DFT results

Within DFT (r2SCAN), NaInGe2O6 pyroxene is found to have a C46 of 6.2 GPa.
SiS2-type BeI2 was studied in r²SCAN+rVV10, where its C11 equals 13.2 GPa, its C12 equals 8.4 GPa, its C13 equals 2.8 GPa, its C22 equals 14.3 GPa, its C23 equals 6.2 GPa and its C33 equals 34.9 GPa.
Within r²SCAN+U, HfVO4 (space group C2/m) is found to have a C44 of 43.0 GPa, a C55 of 41.3 GPa, a C66 of 32.7 GPa, a C15 of -6.4 GPa, a C25 of -20.9 GPa and a C35 of -26.5 GPa.
LaAgSi2 (space group Cmcm) was studied in DFT (r2SCAN), where its C44 equals 65.1 GPa, its C55 equals 54.0 GPa and its C66 equals 74.0 GPa.
Mg3Mn4S8 (space group C2/m, #12) was studied in DFT (r2SCAN), where its C44 equals 42.7 GPa, its C55 equals 43.9 GPa, its C66 equals 44.8 GPa, its C15 equals 0.4 GPa, its C25 equals -0.8 GPa and its C35 equals 0.8 GPa.
La3Zn8Al3 (space group Immm, #71) was studied in DFT (r2SCAN), where its C44 equals 49.4 GPa, its C55 equals 38.4 GPa and its C66 equals 56.7 GPa.
Ti8GaGe2 (space group C2/m) was studied in DFT (r2SCAN), where its C11 equals 135 GPa, its C12 equals 114 GPa, its C13 equals 55.4 GPa, its C22 equals 171 GPa, its C23 equals 91.5 GPa and its C33 equals 229 GPa.
Within DFT (r2SCAN), MnFe3 (space group I4/mmm, #139) is found to have a C11 of 192 GPa, a C12 of 111 GPa, a C13 of 139 GPa, a C33 of 159 GPa, a C44 of 128 GPa and a C66 of 89.3 GPa.
Al2Ti7O15 (space group P-1) was studied in r²SCAN+U, where its C24 equals -17.4 GPa, its C25 equals -0.4 GPa, its C26 equals -0.8 GPa, its C34 equals 15.0 GPa, its C35 equals -0.5 GPa and its C36 equals 0.1 GPa.
CoPt5Sb (space group P4/mmm, #123) was studied in DFT (r2SCAN), where its C11 equals 276 GPa, its C12 equals 169 GPa, its C13 equals 164 GPa, its C33 equals 282 GPa, its C44 equals 79.1 GPa and its C66 equals 117 GPa.
TaRhZn (space group P63/mmc, #194) was studied in DFT (r2SCAN), where its C11 equals 324 GPa, its C12 equals 194 GPa, its C13 equals 116 GPa, its C33 equals 412 GPa and its C44 equals 41.0 GPa.
Within DFT (r2SCAN), Sc2RhGeSi (space group C2/m, #12) is found to have a C11 of 221 GPa, a C12 of 88.3 GPa, a C13 of 62.7 GPa, a C22 of 215 GPa, a C23 of 81.7 GPa and a C33 of 222 GPa.
Mn2CrO5 (space group P2/c) was studied in r²SCAN+U, where its C44 equals 114 GPa, its C55 equals 67.8 GPa, its C66 equals 103 GPa, its C15 equals 1.1 GPa, its C25 equals -0.3 GPa and its C35 equals -11.5 GPa.
Within DFT (r2SCAN), Y3PdPt2InSn2 (space group Amm2, #38) is found to have a C11 of 127 GPa, a C12 of 95.4 GPa, a C13 of 93.9 GPa, a C22 of 178 GPa, a C23 of 65.6 GPa and a C33 of 184 GPa.
Within DFT (r2SCAN), Ni9IrPt2 (space group P4/mmm, #123) is found to have a C11 of 319 GPa, a C12 of 181 GPa, a C13 of 184 GPa, a C33 of 318 GPa, a C44 of 122 GPa and a C66 of 119 GPa.
Tm(SeO3)F (space group P21/c, #14) was studied in DFT (r2SCAN), where its C46 equals -3.1 GPa.
Within DFT (r2SCAN), Zn2TiO4 (space group P4322) is found to have a C11 of 282 GPa, a C12 of 111 GPa, a C13 of 150 GPa, a C33 of 229 GPa, a C44 of 89.2 GPa and a C66 of 42.8 GPa.
CdBeO2 (space group Pna21, #33) was studied in DFT (r2SCAN), where its C11 equals 202 GPa, its C12 equals 129 GPa, its C13 equals 87.2 GPa, its C22 equals 243 GPa, its C23 equals 131 GPa and its C33 equals 279 GPa.
Fe5RuAl6 (space group P2/m, #10) was studied in DFT (r2SCAN), where its C46 equals 23.3 GPa.
Within DFT (r2SCAN), Cu5Sn (space group C2) is found to have a C11 of 170 GPa, a C12 of 143 GPa, a C13 of 94.4 GPa, a C22 of 174 GPa, a C23 of 92.7 GPa and a C33 of 239 GPa.
Within DFT (r2SCAN), La2CoIr3As4 (space group P-4m2, #115) is found to have a C11 of 217 GPa, a C12 of 97.5 GPa, a C13 of 113 GPa, a C33 of 233 GPa, a C44 of 66.5 GPa and a C66 of 43.6 GPa.
Y3Pt4Al7 (space group C2/m) was studied in DFT (r2SCAN), where its C11 equals 195 GPa, its C12 equals 92.9 GPa, its C13 equals 68.8 GPa, its C22 equals 206 GPa, its C23 equals 102 GPa and its C33 equals 184 GPa.
Within DFT (r2SCAN), TlSbF4 (space group P21/c, #14) is found to have a C46 of -2.0 GPa.
Within DFT (r2SCAN), Au3Zn8 (space group C2/m, #12) is found to have a C11 of 196 GPa, a C12 of 98.9 GPa, a C13 of 76.5 GPa, a C22 of 154 GPa, a C23 of 108 GPa and a C33 of 159 GPa.
Within r²SCAN+rVV10, C14H12N4O3 (space group P-1, #2) is found to have a C24 of 1.2 GPa, a C25 of -1.1 GPa, a C26 of 0.4 GPa, a C34 of -4.6 GPa, a C35 of -3.8 GPa and a C36 of -0.1 GPa.
SrCaZnSi3 (space group Fmmm, #69) was studied in DFT (r2SCAN), where its C11 equals 161 GPa, its C12 equals 24.0 GPa, its C13 equals 50.3 GPa, its C22 equals 94.7 GPa, its C23 equals 22.2 GPa and its C33 equals 160 GPa.
Mg6CdZnO8 (space group P4/mmm, #123) was studied in DFT (r2SCAN), where its C11 equals 276 GPa, its C12 equals 107 GPa, its C13 equals 108 GPa, its C33 equals 287 GPa, its C44 equals 122 GPa and its C66 equals 119 GPa.
BaAg2NiF6 (space group P21/c, #14) was studied in r²SCAN+U, where its C44 equals 20.2 GPa, its C55 equals 10.3 GPa, its C66 equals 17.6 GPa, its C15 equals 3.0 GPa, its C25 equals 12.6 GPa and its C35 equals -10.3 GPa.
Within DFT (r2SCAN), Mg8Ga2Sn (space group C2/m) is found to have a C46 of 0.8 GPa.
Within DFT (r2SCAN), La3CuAu2 (space group Cmmm) is found to have a C44 of 20.2 GPa, a C55 of 21.1 GPa and a C66 of 20.3 GPa.
Within DFT (r2SCAN), Sc4Pt2Ga5 (space group P2/m, #10) is found to have a C44 of 59.8 GPa, a C55 of 46.6 GPa, a C66 of 52.3 GPa, a C15 of -9.5 GPa, a C25 of 0.2 GPa and a C35 of 4.4 GPa.
La3Rh4In4 (space group Immm) was studied in DFT (r2SCAN) (remark: elastically unstable), where its C11 equals 117 GPa, its C12 equals 90.9 GPa, its C13 equals 78.5 GPa, its C22 equals 126 GPa, its C23 equals 66.5 GPa and its C33 equals 135 GPa.